Computed values

compound; space group; system; functional; remark; result
Sr2ZnP2; Cmc2_1; hole transport; HSE06+SOC; -; "Seebeck coefficient at 900 K (doping 1e+18 per cm³) 627 μV/K; Seebeck coefficient at 900 K (doping 1e+19 per cm³) 430 μV/K; Seebeck coefficient at 900 K (doping 1e+20 per cm³) 247 μV/K; Seebeck coefficient at 900 K (doping 1e+21 per cm³) 108 μV/K"
ScVO4; P2/c; -; r2SCAN; -; mean longitudinal polar phonon 61 meV
Tl2TbYS4; P2/m; -; r2SCAN+rVV10; -; "nearest neighbours (Tb–S) 2.75 Å; nearest neighbours (Y–S) 2.75 Å; nearest neighbours (Tl–S) 3.21 Å"
CrV2CN2; Fmmm; under biaxial strain of +0.5% in the (001) plane; HSE06; -; calculated band gap 0.00 eV
K2ZnSb(SH)S3; P-1; N on S's site, site 2i at 0.01 0.8 0.29; r2SCAN with HSE06 band edges; -; unpaired electrons (charge -2) 1
CaLa2SnO6; R-3; -; HSE06; -; calculated band gap 5.79 eV
A-type La2O3; -; N-on-O substitution paired with an O monovacancy; HSE06; "a level of v_O(-1) may be missing; a level of N_O–v_O may be missing"; binding energy (positive if they attract) (N_O(-1) + v_O(-1) → N_O–v_O(-2)) -0.07 eV
La8Zn2Sn; C2/m; -; r2SCAN; -; "interband ε2 (3 eV) 9.8; interband ε2 (5 eV) 5.2"
LiBeP; P4/nmm; -; r2SCAN shifted to the HSE06 gap; -; "refractive index at long wavelengths 2.80; electronic permittivity 7.84; refractive index at 589 nm 3.01; birefringence at long wavelengths 0.124; birefringence at 589 nm 0.151; onset of direct absorption at 1 per μm 3.04 eV"
non-crystalline Si28.5K5.2Mg3.3O63; -; -; r2SCAN+rVV10; "a learned potential made the glass; the cells have voids"; "harmonic heat capacity (500 K) 0.954 J/(g K); harmonic heat capacity (600 K) 1.01 J/(g K)"
In2B2NAs3; Amm2; at a pressure of 6 GPa; HSE06; -; calculated band gap 0.00 eV
YSiTe3; P-31m; hole transport; HSE06+SOC; -; "Seebeck coefficient at 900 K (doping 1e+18 per cm³) 649 μV/K; Seebeck coefficient at 900 K (doping 1e+19 per cm³) 462 μV/K; Seebeck coefficient at 900 K (doping 1e+20 per cm³) 269 μV/K; Seebeck coefficient at 900 K (doping 1e+21 per cm³) 104 μV/K"
Ta2Pt3Se8; Pbam; -; r2SCAN; -; "shear modulus 19.0 GPa; Young's modulus 47.1 GPa; Poisson ratio 0.24; density 8.63 g/cm³; hydrostatic bulk modulus 26.7 GPa; universal anisotropy index 2.9"
ScMgPt2Al2; P-3m1; -; r2SCAN; -; "states at the Fermi level per eV per atom of its element (Sc 3d) 0.84; states at the Fermi level per eV per atom of its element (Pt 5d) 0.20; states at the Fermi level per eV per atom of its element (Al 3p) 0.49"
Bi2CuSbO6; P2_1/c; Bi monovacancy, growth conditions giving the lowest defect formation energy; r2SCAN with HSE06 band edges; further charges may be stable; formation energy with Fermi level in mid gap 0.05 eV
AlSCl; -; neutral Al monovacancy in a sheet, 36 atoms per supercell; r2SCAN; doubtful; electron affinity 6.97 eV
HgAsCl3; P2_1/c; -; r2SCAN+rVV10; -; "energy above hull 130 meV/atom; cohesive energy 2.20 eV/atom; density 4.45 g/cm³; formation energy with spin-orbit coupling -0.634 eV/atom"
Cs6CdBr8; Fm-3m; -; r2SCAN+rVV10; -; "energy above hull 66 meV/atom; cohesive energy 3.00 eV/atom; density 3.61 g/cm³"
C10H8Cl4O6Pb; C2/c; N on O's site, site 8f at 0.12 0.09 0.71, in equilibrium with the phases into which the crystal would decompose; r2SCAN+rVV10 with HSE06 band edges; -; formation energy with Fermi level in mid gap 2.75 eV
Os(0001) on ScB2(10−11) (aluminium diboride structure); -; -; r2SCAN+rVV10; -; "work of separation 4.20 J/m²; work of adhesion (at most twice the metal's surface energy) 4.20 J/m²; contact angle 81 degrees; spacing 1.78 Å"
Ca2Sb2S5; P2_1/c; Sb on the Ca site, 4e (0.11, 0.22, 0.31), under optimal growth conditions for forming this defect; r2SCAN+rVV10 with HSE06 band edges; -; formation energy with Fermi level in mid gap 0.77 eV
Ta14WSn; Cmmm; -; r2SCAN; -; "plasma frequency 4.46 eV; rms Fermi velocity 3.56 ×10⁵ m/s; resistivity times mean free path 9.57 ×10⁻¹⁶ Ω m²; lowest plasma frequency 3.66 eV; highest plasma frequency 5.55 eV; resistivity times mean free path along best axis 6.25 ×10⁻¹⁶ Ω m²"
Ca0.5Sr1.5SiO4; P2_1/c; randomly mixed alloy; r2SCAN; -; "mixing energy 9.5 meV/atom; interaction parameter 0.178 eV per shared site; density 4.26 g/cm³; volume above Vegard's law 0.3 %"
La2OSeF2; R-3m; at 300 K; r2SCAN; -; "cubic forces at classical thermal displacements percent of harmonic 15; four phonon percent of heat carrying phonons scattering 7; tunnelling percent of conductivity 8"
C20H13BrO5; P-1; -; r2SCAN+rVV10; -; "electrons per atom (filled shells, Br 4p) 5.0; band centre from the valence band top (filled shells, Br 4p) -2.14 eV"
GdYCBr2; P3m1; -; r2SCAN+rVV10 shifted to the HSE06 gap; -; "refractive index at long wavelengths 2.66; electronic permittivity 7.06; refractive index at 589 nm 2.51; birefringence at long wavelengths 0.329; birefringence at 589 nm 0.167; onset of direct absorption at 1 per μm 1.35 eV"
CH7N7O4; Pc; under biaxial strain of +2.4% in the (001) plane; r2SCAN0; -; calculated band gap 4.87 eV
Ba6Bi6O17; Immm; -; r2SCAN; -; "states at the Fermi level per eV per atom of its element (Ba 5d) 0.012; states at the Fermi level per eV per atom of its element (Bi 6s) 0.13; states at the Fermi level per eV per atom of its element (Bi 6p) 0.059; states at the Fermi level per eV per atom of its element (O 2p) 0.10"
TiPo; P63/mmc; -; r2SCAN+SOC; -; "density of states within about 0.2 eV of the Fermi level 0.751 states/eV per atom; mean Fermi velocity 1.964 10⁵ m/s"
Ti3Mn3GeSi2; P-62m; -; r2SCAN; -; mean spins with what they induce (Mn) 2.53 μB
CsNaTe; P4/nmm; holes; HSE06+SOC; -; "Seebeck coefficient at 300 K (doping 1e+18 per cm³) 486 μV/K; Seebeck coefficient at 300 K (doping 1e+19 per cm³) 291 μV/K; Seebeck coefficient at 300 K (doping 1e+20 per cm³) 116 μV/K; Seebeck coefficient at 300 K (doping 1e+21 per cm³) 40 μV/K"
TbMgNi; Cmcm; -; r2SCAN; -; "interband ε2 (3 eV) 10; interband ε2 (5 eV) 4.5"